{"compound": "AgMnCr4Se8", "space_group": "F-43m", "method": "DFT-r2SCAN", "volume of the unit cell [Å³]": 1212, "number of formula units Z": 4}